Computed values

Nd4 O13 Si3 Sr1 in P63, No. 173 | r²SCAN | largest eigenvalue of κ_lat (r2SCAN, phonon BTE, T = 300 K) 1.90 W/m·K
Bi1 Cs1 in P212121, No. 19, temperature: 300 | r2SCAN+rVV10 | largest eigenvalue of κ_lat (r2SCAN, phonon BTE, T = 300 K) 0.32 W/m·K | κL (avg., isotopically pure, 300 K, r2SCAN-BTE) 0.23 W/m·K | r2SCAN BTE 4ph share of heat-carrying phonon scattering at T = 300 K 14.2 % | phonon MFP at 50% of cumulative κL at 300 K from the Boltzmann transport equation with r2SCAN 6.0 nm | a-axis lattice thermal conductivity at 300 K (r2SCAN, phonon BTE) 0.17 W/m·K | κ_lat,b (300 K, BTE, r2SCAN) 0.32 W/m·K